First-principles data

[r2SCAN+U] Ba₃MnO₉Ti₂ (P6₃mc): Cv (T = 50 K) = 48 J/(mol K), Cv (T = 100 K) = 128 J/(mol K), Cv (T = 200 K) = 242 J/(mol K), Cv (T = 298 K) = 298 J/(mol K), Cv (T = 600 K) = 351 J/(mol K), Cv (T = 1000 K) = 366 J/(mol K)
[r²SCAN] tristrontium magnesium disilicate (Sr3MgSi2O8) (C2/c): Cv (T = 50 K) = 46 J/(mol K), Cv (T = 100 K) = 119 J/(mol K), Cv (T = 200 K) = 207 J/(mol K), Cv (T = 298 K) = 256 J/(mol K), Cv (T = 600 K) = 315 J/(mol K), Cv (T = 1000 K) = 336 J/(mol K)
[r2SCAN+U] Ca₂Cl₂NiO₁₀Te₄ (P-1): Cv (T = 50 K) = 91 J/(mol K), Cv (T = 100 K) = 200 J/(mol K), Cv (T = 200 K) = 321 J/(mol K), Cv (T = 298 K) = 382 J/(mol K), Cv (T = 600 K) = 445 J/(mol K), Cv (T = 1000 K) = 462 J/(mol K)
[r²SCAN] Ag₆F₁₂P (R-3): Cv (T = 50 K) = 169 J/(mol K), Cv (T = 100 K) = 262 J/(mol K), Cv (T = 200 K) = 359 J/(mol K), Cv (T = 298 K) = 405 J/(mol K), Cv (T = 600 K) = 452 J/(mol K), Cv (T = 1000 K) = 466 J/(mol K)
[r2SCAN+U+rVV10] F₆NiSn₂ (P-3): Cv (T = 50 K) = 54.9 J/(mol K), Cv (T = 100 K) = 115.2 J/(mol K), Cv (T = 200 K) = 179.1 J/(mol K), Cv (T = 298 K) = 201.6 J/(mol K), Cv (T = 600 K) = 218.7 J/(mol K), Cv (T = 1000 K) = 222.3 J/(mol K)
[r2SCAN+rVV10] SrLaAuSe2S (Cmcm): Cv (T = 50 K) = 68.4 J/(mol K), Cv (T = 100 K) = 113.4 J/(mol K), Cv (T = 200 K) = 138.6 J/(mol K), Cv (T = 298 K) = 144.6 J/(mol K), Cv (T = 600 K) = 148.2 J/(mol K), Cv (T = 1000 K) = 149.4 J/(mol K)
[r2SCAN+rVV10] F₆PtSn (C2/m): Cv (T = 50 K) = 44.0 J/(mol K), Cv (T = 100 K) = 88.8 J/(mol K), Cv (T = 200 K) = 139.2 J/(mol K), Cv (T = 298 K) = 164.0 J/(mol K), Cv (T = 600 K) = 188.8 J/(mol K), Cv (T = 1000 K) = 195.2 J/(mol K)
[r2SCAN+U] O₅PVZn (C2/c): Cv (T = 50 K) = 24.8 J/(mol K), Cv (T = 100 K) = 57.6 J/(mol K), Cv (T = 200 K) = 106.4 J/(mol K), Cv (T = 298 K) = 136.0 J/(mol K), Cv (T = 600 K) = 176.0 J/(mol K), Cv (T = 1000 K) = 189.6 J/(mol K)